DFT results

compound; space group; functional; result
Ag2KPSe4; I-42m, tetragonal; GGA-PBEsol; cell volume (16 atoms) 403.6 Å³
IrHf2Ge; P2_1/m, monoclinic; GGA-PBE; "cell volume 151.9 Å³; number of formula units Z 2"
NaAg2AsO4; I-42m; MACE-MPA-0 (machine-learned potential); cell volume (16 atoms) 258.3 Å³
Hf3S3Se2Te; Cm, monoclinic; rev-vdW-DF2; "cell volume (Z = 2) 437.9 Å³; volume per atom 24.33 Å³"
Al2EuSe4; Cccm, orthorhombic; r²SCAN; cell volume (Z = 4) 742.8 Å³
K2MnSi2O6; C2221; PBE+U; "cell volume 687.7 Å³; number of formula units Z 4; volume per atom 15.63 Å³"
ν-SmBO3; -; r²SCAN; cell volume (Z = 4) 236.4 Å³
CuS; P6_3/mmc, hexagonal; LDA; cell volume (Z = 2) 55.61 Å³
open-framework Si (Si24); Cmcm, orthorhombic; GFN1-xTB (tight binding); "cell volume (24 atoms) 569.5 Å³; volume per atom 23.73 Å³"
ZrSiS; P4/nmm, tetragonal; vdW-DF; "cell volume 107.4 Å³; number of atoms in the cell 6"
Ca2SbI; R-3m, rhombohedral; GGA-PBEsol; "cell volume (hexagonal axes) 401.2 Å³; number of formula units Z 3"
B2 AlIr; Pm-3m, cubic; revTPSS; "cell volume 26.68 Å³; number of atoms in the cell 2"
Fe3TiB4; Cmcm, orthorhombic; GGA-PBE; "cell volume 275.5 Å³; number of formula units Z 4; volume per atom 8.610 Å³"
antiperovskite ZnCNi3; -; GGA-PBEsol; cell volume (Z = 1) 51.67 Å³
W2AlC2; Immm, orthorhombic; GGA-PBEsol; cell volume (Z = 2) 113.7 Å³
Cu5S3; P6_3/mmc, hexagonal; r²SCAN; cell volume (Z = 2) 264.6 Å³